We ran PBE on rock-salt KH and found that its unit cell volume is 184.4 Å³ and its number of formula units Z is 4. We ran PET-OMAD-S (machine-learned potential) on Li7NbO6 (R3) and found that its unit cell volume (hexagonal axes, 42 atoms) is 384.3 Å³ and its volume per atom is 9.150 Å³. We ran AM05 on the Y-Zn-Ga compound YZn<sub>2</sub>Ga<sub>2</sub> (I4/mmm) and found that its unit cell volume is 175.8 Å³ and its number of atoms in the cell is 10. When Sc2CuAgO4 (C2/m) is calculated with r2SCAN, the unit cell volume (Z = 4) is 426.7 Å³ and the volume per atom is 13.33 Å³. When barium strontium telluride (Ba<sub>2</sub>SrTe<sub>3</sub>) (P-3m1) is calculated with r2SCAN+rVV10, the unit cell volume (6 atoms) is 246.3 Å³ and the volume per atom is 41.05 Å³. When HfSe2 (Fm-3m) is calculated with r2SCAN, the unit cell volume (12 atoms) is 278.1 Å³. We ran r2SCAN on indium sulfide (In<sub>3</sub>S<sub>4</sub>) (Cm) and found that its unit cell volume (28 atoms) is 674.2 Å³. We ran r2SCAN+U+rVV10 on TlFeCl<sub>3</sub>F (Amm2) and found that its unit cell volume (Z = 6) is 873.7 Å³ and its volume per atom is 24.27 Å³. When the Y-Pd-In compound YPd<sub>2</sub>In (Fm-3m) is calculated with PBEsol, the unit cell volume is 299.7 Å³ and the number of formula units Z is 4. We ran r2SCAN on the Cu-Zn-Ga compound Cu<sub>2</sub>Zn<sub>2</sub>Ga (C2/m) and found that its unit cell volume is 130.5 Å³ and its number of formula units Z is 2. We ran PBE+D3(BJ) on SnZrSSe3 (Pm) and found that its unit cell volume is 148.4 Å³ and its number of atoms in the cell is 6. We ran r2SCAN on palladium iron oxide (PdFeO<sub>2</sub>) (R-3m) (remark: doubtful: the cell may not be fully relaxed) and found that its unit cell volume (hexagonal axes) is 129.5 Å³ and its number of formula units Z is 3. When hafnium zirconium nitride (Hf<sub>2</sub>Zr<sub>3</sub>N) (P6<sub>3</sub>/mmc) is calculated with r2SCAN, the unit cell volume (Z = 2) is 233.0 Å³ and the volume per atom is 19.42 Å³. We ran HSE06 on cadmium zinc sulfide (CdZnS<sub>2</sub>) (Pna2<sub>1</sub>) and found that its unit cell volume (16 atoms) is 360.9 Å³ and its volume per atom is 22.56 Å³. We ran r2SCAN on Ta2Ru3Rh3 (Pm) and found that its unit cell volume (Z = 1) is 115.8 Å³. We ran r2SCAN+U on thallium zinc iron fluoride (Tl<sub>2</sub>ZnFeF<sub>6</sub>) (Immm) and found that its unit cell volume (Z = 2) is 286.4 Å³. When the La-Mn-Al compound LaMnAl<sub>4</sub> (Pmma) is calculated with PBE, the unit cell volume (12 atoms) is 226.4 Å³. We ran rev-vdW-DF2 on ZnGe<sub>3</sub>As<sub>2</sub> (I-4m2) and found that its unit cell volume is 279.2 Å³ and its number of atoms in the cell is 12. When potassium magnesium copper sulfide (KMgCuS<sub>2</sub>) (P2/c) is calculated with SevenNet-0 (machine-learned potential), the unit cell volume (Z = 2) is 240.9 Å³. When hafnium tantalum titanium silicide (HfTa<sub>2</sub>TiSi<sub>2</sub>) (Pmc2<sub>1</sub>) is calculated with r2SCAN, the unit cell volume is 196.8 Å³ and the number of formula units Z is 2. When indium aluminum phosphide (InAl<sub>2</sub>P<sub>3</sub>) (P3m1) is calculated with GFN1-xTB (tight binding), the unit cell volume (6 atoms) is 138.6 Å³. We ran r2SCAN on yttrium cobalt silicide (Y<sub>2</sub>Co<sub>12</sub>Si<sub>7</sub>) (P-6) and found that its unit cell volume is 258.7 Å³ and its number of atoms in the cell is 21. We ran MACE-MPA-0 (machine-learned potential) on cubic SnO<sub>2</sub> (Pa-3) and found that its unit cell volume is 137.2 Å³ and its number of formula units Z is 4. When Ga<sub>2</sub>SSe<sub>2</sub> (Cm) is calculated with r2SCAN, the unit cell volume is 241.1 Å³, the number of formula units Z is 2 and the volume per atom is 24.11 Å³.